Formula & Space group & System & Theory & Remark & Energy of cleavage [J/m2] \\
\hline
Hf2ZrTaS8 & C2/m & sheet, 2 layers & r2SCAN+D3(BJ) & - & 0.39 \\
ScOBr & Pmmn & sheet, 1 layer & r2SCAN+D3(BJ) & - & 0.23 \\
1T-HfS2 & P-3m1 & sheet, 2 layers & r2SCAN+D3(BJ) & - & 0.35 \\
trigonal ordered GaSe0.5S0.5 & #164 & isolated sheet, number of layers: 1 & PET-OMAD-S+D3(BJ) (machine-learned potential) & - & 0.47 \\
monoclinic Br1 Co1 Se1 & #12 & isolated sheet, number of layers: 1 & rVV10 & - & 0.38 \\
trigonal Ga1 In1 Se1 Te1 & #156 & isolated sheet, 2-layer stack & PET-MAD-S 1.6+D3(BJ) (machine-learned potential) & - & 0.32 \\
PbSnSSe & Pm & sheet, 1 layer & rVV10 & - & 0.60 \\
ScBiSb2Se6 & Cm & sheet, 2 layers & HSE06+D3 & - & 0.25 \\
monoclinic Hf2 Se4 Te6 Zr3 & #8 & isolated sheet, number of layers: 1 & r2SCAN+D3(BJ) & - & 0.33 \\
monoclinic ordered ZrSe1.5Te0.5 & #8 & isolated sheet, 2-layer stack & rVV10 & - & 0.40 \\
monoclinic titanium dichloride (TiCl2) & #12 & isolated sheet, number of layers: 1 & HSE06+D3 & - & 0.22 \\
monoclinic Cl1 Rh1 Te1 & #12 & isolated sheet, number of layers: 1 & rVV10 & - & 0.42 \\
InGa5Te4S2 & Cm & sheet, 3 layers & rVV10 & doubtful & 0.35 \\
HRhS2 & Pmn21 & sheet, 3 layers & DFT-LDA & - & 0.37 \\
HfTiSnS6 & Cm & sheet, 2 layers & r2SCAN+D3(BJ) & - & 0.36 \\
Mg2SeI2 & R-3m & sheet, 3 layers & HSE06+D3 & - & 0.16 \\